Simulation summary

At the PET-MAD-S 1.6 (machine-learned potential) level, HfPtSi (Pnma) shows a unit cell volume (12 atoms) of 192.0 Å³.